Simulation summary

DFT-r2SCAN predicts that SrNi₃Sb₂As (P4₂/mmc) has a highest Γ-point phonon frequency without LO–TO splitting of 363 1/cm and a lowest optical phonon frequency of -20 1/cm.